In5Ge (space group Cmmm, no. 65), (010) facet, 8.2 Å film by DFT-HSE06 (remark: doubtful: it includes the strain energy of another functional's geometry) => surface energy 0.29 J/m2
PaTa2B3O12 (space group P-1, no. 2), (31-1) facet by DFT-r2SCAN => surface energy 0.74 J/m2
Li3ZnAl2 (space group P21/m), (001) surface by DFT-r2SCAN => surface energy 0.88 J/m2
Ni3TeO6 (space group R3, no. 146), (0001) facet by DFT-r2SCAN => surface energy 0.95 J/m2
Ti3CN2 (space group I4/mmm, no. 139), (001) facet by DFT-r2SCAN => surface energy 1.31 J/m2
KGa5SnP6 (space group P3m1, no. 156), (11-21) facet by DFT-r2SCAN (remark: may be polar) => surface energy 0.85 J/m2
VWRu (space group P4/nmm, no. 129), (100) facet, 4.5 Å film by PET-OMat-S (machine-learned potential) => surface energy 3.02 J/m2
Gd2AlSbO7 (space group Imma), (101) surface by DFT-r2SCAN (remark: may be polar) => surface energy 1.27 J/m2
Cs4RhO4 (space group I4/m, no. 87), (100) facet, 12.9 Å film by DFT-PBEsol (remark: not the ground state) => surface energy 0.33 J/m2
SrLa2O4 (space group Fd-3m, no. 227), (311) facet by DFT-r2SCAN (remark: perhaps lowered by a distortion) => surface energy 0.91 J/m2
CsRa4B3N6 (space group Im-3m), (100) surface by DFT-r2SCAN => surface energy 0.46 J/m2
Mg2(CH2O2N)(BO3) (space group Ama2), (100) surface by r²SCAN+rVV10 => surface energy 0.85 J/m2
Co4NiCu (space group P3m1), (11-20) surface, 7.4 Å film by DFT-HSE06 (remark: doubtful: it includes the strain energy of another functional's geometry) => surface energy 1.58 J/m2
BaCu2O2 (space group I4_1/amd, no. 141), (100) facet by DFT-r2SCAN => surface energy 0.65 J/m2
Sr2ReO4 (space group I4/m, no. 87), (121) facet by DFT-r2SCAN => surface energy 0.71 J/m2
D022 TaPd3, (001) facet by DFT-r2SCAN => surface energy 2.14 J/m2
CrVO4-type InPO4 (space group Cmcm), (112) surface by DFT-r2SCAN => surface energy 0.69 J/m2
Mn5BeB2 (space group I4/mcm, no. 140), (103) facet by DFT-r2SCAN => surface energy 2.43 J/m2
AgCu7Ir8Re8S32 (space group I-42m, no. 121), (110) facet by DFT-r2SCAN (remark: may be polar) => surface energy 1.10 J/m2
NaPbMgInSe4 (space group Imma), (001) surface by DFT-r2SCAN => surface energy 0.36 J/m2
CsBaBr3 (space group R3c), (01-12) surface by r²SCAN+rVV10 => surface energy 0.23 J/m2
MgZr2 (space group R-3m, no. 166), (01-15) facet by r²SCAN+rVV10 => surface energy 1.53 J/m2
PtAuAg2 (space group Pmm2, no. 25), (110) facet, 9.2 Å film by DFT-HSE06 (remark: doubtful: it includes the strain energy of another functional's geometry) => surface energy 0.94 J/m2
B2 LaTl, (110) facet, 5.5 Å film by PET-OMAD-S (machine-learned potential) => surface energy 0.62 J/m2
SnHg3S4 (space group I-42m, no. 121), (100) facet, 12.0 Å film by optB88-vdW (remark: doubtful: it includes the strain energy of another functional's geometry) => surface energy 0.62 J/m2
CuSnCl3 (space group R-3c, no. 167), (20-25) facet by r²SCAN+rVV10 (remark: may be polar) => surface energy 0.25 J/m2
CuHgZnAlTe4 (space group I-4), (110) surface by r²SCAN+rVV10 => surface energy 0.44 J/m2
K2AuSb (space group Cmcm, no. 63), (100) facet, terminated by K over AuSb by r²SCAN+rVV10 => surface energy 0.30 J/m2
BaIr (space group P6_3/mmc, no. 194), (11-20) facet, 10.5 Å film by DFT-PBEsol (remark: doubtful) => surface energy 0.78 J/m2
NaMgScSe3 (space group R3m, no. 160), (01-15) facet by DFT-r2SCAN (remark: may be polar) => surface energy 0.51 J/m2
AuPb2Sn (space group I-42m, no. 121), (310) facet by r²SCAN+rVV10 => surface energy 0.63 J/m2
CaTe2 (space group Pa-3), (100) surface by r²SCAN+rVV10 => surface energy 0.41 J/m2